DFT results

When Rb3RhH6 (space group Fm-3m) is calculated with DFT (r2SCAN), the lattice constant a is 8.695 Å.
We ran DFT (r2SCAN) on TaIrCuAl (space group F-43m, no. 216) and found that its mean Bader charge (Ta) is 1.40 e, its mean Bader charge (Ir) is -2.87 e, its mean Bader charge (Cu) is -0.38 e and its mean Bader charge (Al) is 1.86 e.
When CaPd(CO3)2 (space group R-3, no. 148) is calculated with r²SCAN shifted to the HSE06 gap, the onset of direct absorption at 1 per μm is 3.37 eV, the computed onset above band gap is 0.08 eV, the onset of direct absorption at 10 per μm is 4.18 eV, the direct absorption at 589 nm is 0.00 per μm and the efficiency of an ideal solar cell 0.5 μm thick by direct absorption is 1.1 %.
When Sn_{Be} in Be2Sn2As3P (space group C2, no. 5) (in the growth environment that most promotes this defect) is calculated with r²SCAN with HSE06 band edges (remark: further charges may be stable), the formation energy with Fermi level in mid gap is 1.28 eV.
When C14H17NO3S (space group P2_1, no. 4) is calculated with DFT (r2SCAN), the r2SCAN gap without the coupling is 4.45 eV.
We ran DFT (r2SCAN) on Sr2CoTaO6 (space group C2/m) and found that its r2SCAN gap without the coupling is 1.68 eV.
We ran HSE06 + spin-orbit coupling on holes in In2SeS2 (space group I41md) and found that its Seebeck coefficient at 900 K (doping 1e+18 per cm³) is 782 μV/K, its Seebeck coefficient at 900 K (doping 1e+19 per cm³) is 584 μV/K, its Seebeck coefficient at 900 K (doping 1e+20 per cm³) is 386 μV/K and its Seebeck coefficient at 900 K (doping 1e+21 per cm³) is 196 μV/K.
We ran DFT (r2SCAN) on Ti3Rh4In (space group R-3m, no. 166) and found that its states at the Fermi level is 0.64 per eV per atom.
When P-3m1 PtTe2(0001) on Pnma SrGd2O4(001) is calculated with r²SCAN+rVV10 with HSE06 band edges (remark: this method failed a lab check: a barrier's change between two metals on one substrate; 4f levels left out), the electron barrier is 2.96 eV and the hole barrier is 2.13 eV.
We ran r²SCAN with hybrid band edges on amorphous ZrxSi1−xO2 (x = 0.6) in contact with 4H-SiC (remark: a learned potential made the glass; this method failed a lab check: barrier for electrons) and found that its electron barrier is 1.02 eV.
We ran PBEsol + spin-orbit coupling on PtAuAl4 (space group P4/mmm, no. 123) and found that its electron phonon coupling lambda is 0.37, its three lowest branches share of lambda is 35 %, its superconducting temperature is 0.14 K, its superconducting temperature anisotropic is 0.14 K, its superconducting temperature by McMillan's formula is 0.19 K and its superconducting temperature by Allen and Dynes formula is 0.19 K.
When Ni2Ge (space group P4/nmm, no. 129) is calculated with DFT-PBEsol, the density of states within about 0.2 eV of the Fermi level is 0.266 states/eV per atom and the energy relative to the Pnma structure is 41.66 meV/atom.
We ran r²SCAN+U on a random alloy of Mn0.25Fe0.75SiO3 (space group P21/c) and found that its mixing energy is 1.2 meV/atom, its interaction parameter is 0.033 eV per shared site, its density is 3.92 g/cm³ and its volume above Vegard's law is 0.0 %.
We ran MACE-MPA-0+D3(BJ) (machine-learned potential) on CsSnGaCl6 (space group P312, no. 149) and found that its volume is 34.7 Å³/atom.
We ran hybrid DFT (HSE06) on GaAl(BO3)2 (space group P2/c, no. 13) and found that its computed band gap is 7.05 eV.
We ran DFT (r2SCAN) on LaYPd4Sn2 (space group R-3m, no. 166) and found that its volume is 21.0 Å³/atom.
We ran r²SCAN+U on Rb2PuO2Br4 (space group C2/m, no. 12) and found that its net magnetic moment is 0.22 μB/atom.
We ran PET-OMAD-S (machine-learned potential) on BaPdSiGe2 (space group I4mm, no. 107) and found that its formation energy is -0.60 eV/atom.
When RbTlMnSe2 (space group C2/m, no. 12) is calculated with r²SCAN+rVV10 shifted to the HSE06 gap, the computed onset above band gap is 0.39 eV, the onset of direct absorption at 10 per μm is 3.38 eV, the direct absorption at 589 nm is 0.00 per μm and the efficiency of an ideal solar cell 0.5 μm thick by direct absorption is 9.0 %.
When Sr2Cu2HfSe5(010) surface (space group C2/m, no. 12) (thickness t = 8.0 Å) is calculated with hybrid DFT (HSE06), the surface electron affinity is 2.91 eV.
When ZrIrBi (space group F-43m) is calculated with DFT (r2SCAN), the electron Frohlich coupling is 0.097, the electron polaron binding is 2.3 meV, the electron polaron mass is 0.086 m_e, the hole Frohlich coupling is 0.242, the hole polaron binding is 5.8 meV and the hole polaron mass is 0.60 m_e.
We ran r²SCAN+rVV10 on C4H16Fe3N4Se4 (space group C2/c) and found that its bulk modulus is 22 GPa.
We ran DFT (r2SCAN) on Y3IrPd2In3 (space group P-62m) and found that its interband ε2 (0.5 eV) is 63, its interband ε2 (0.75 eV) is 46, its interband ε2 (1 eV) is 36, its interband ε2 (1.25 eV) is 20, its interband ε2 (1.5 eV) is 15 and its interband ε2 (2 eV) is 13.
We ran hybrid DFT (HSE06) on Sr3Cr2MoO9 (space group P-3m1, no. 164) and found that its sizes of the largest moments within atomic spheres (Cr) is 2.33 μB.
We ran DFT (r2SCAN) on MgBeTe2 (space group P-4m2) and found that its powder d is 5.91 pm/V, its largest d with pump and harmonic polarised alike is 8.07 pm/V and its Miller ratio is 0.049 pm/V.
When LaRuFeSi2 (space group I-4m2) is calculated with DFT (r2SCAN), the density of states within about 0.2 eV of the Fermi level is 0.507 states/eV per atom.
When K3AgNp2O9 (space group P-3m1) is calculated with r²SCAN shifted to the HSE06 gap, the refractive index at 589 nm (across c) is 2.46 and the refractive index at 589 nm (along c) is 2.57.
When TiNbAlN (space group P-6m2, no. 187) is calculated with SevenNet-l3i5 (machine-learned potential), the bulk modulus is 175 GPa.
We ran r²SCAN+rVV10 on Li2UI6 (space group P-31c) and found that its volume is 36.1 Å³/atom.
We ran DFT (r2SCAN) on Zr6O (space group Pnma, no. 62) and found that its states at the Fermi level is 0.79 per eV per atom.
We ran DFT (r2SCAN) on KGdPdO3 (space group C2/m, no. 12) (at T = 300 K) and found that its frequency below which heat is carried in 100 nm grains (50%) is 67 cm-1 and its frequency below which heat is carried in 100 nm grains (90%) is 332 cm-1.
We ran r²SCAN+U on MnSbO4 (space group Cmmm, no. 65) and found that its mean phonon frequency (Mn) is 275 cm-1, its mean phonon frequency (Sb) is 239 cm-1 and its mean phonon frequency (O) is 472 cm-1.